Computed values

## Cd₅OS₄ [I4̄m2]
r²SCAN+rVV10 results
density: 5.14 g cm⁻³
formation energy ΔE_cp relative to the most competing phases: 53 meV atom⁻¹
cohesive energy of the solid: 3.02 eV/atom

## cubic NiP2 [Pa-3]
DFT-r2SCAN results
density: 4.98 g cm⁻³
formation energy ΔE_cp relative to the most competing phases: 10 meV atom⁻¹
cohesive energy of the solid: 4.23 eV/atom
total density of states (TDOS) at E_F: 0.06 per eV per atom
lab value: density = 4.7 g/cm³ (pyrite)

## Hf₂Ti [P6̄m2]
DFT-r2SCAN results
density: 10.92 g cm⁻³
formation energy ΔE_cp relative to the most competing phases: 35 meV atom⁻¹
cohesive energy of the solid: 5.82 eV/atom
total density of states (TDOS) at E_F: 0.75 per eV per atom

## MgZn₃S₄ [P4̄3m]
r²SCAN+rVV10 results
density: 3.60 g cm⁻³
formation energy ΔE_cp relative to the most competing phases: 27 meV atom⁻¹
cohesive energy of the solid: 3.52 eV/atom

## amorphous Zn₂₂.₇Ga₁₂.₂Sn₄.₈Al₃.₉O₅₆.₄
r²SCAN+rVV10 results
remark: a learned potential made the glass
density: 5.379 g cm⁻³
elastic modulus (E): 107.492 GPa
average cation coordination number: 4.517
average bond length: 1.956 Å
energy of formation: -1.882 eV/atom

## TiSbO2 [Cmc21]
r²SCAN+U results
density: 5.47 g cm⁻³
formation energy ΔE_cp relative to the most competing phases: 52 meV atom⁻¹
total density of states (TDOS) at E_F: 0.11 per eV per atom

## YZrGe2 [Pmn21]
r²SCAN+rVV10 results
density: 6.60 g cm⁻³
formation energy ΔE_cp relative to the most competing phases: 29 meV atom⁻¹
cohesive energy of the solid: 5.54 eV/atom
total density of states (TDOS) at E_F: 0.42 per eV per atom

## ZrWS4 [P2/m]
r²SCAN+D3(BJ) results
density: 5.644 g cm⁻³
average nearest-neighbor distance: 2.453 Å
length of lattice vector a: 5.850 Å
lattice constant b: 3.413 Å
lattice parameter c: 5.943 Å
∠(a, c) of the conventional cell: 90.27 deg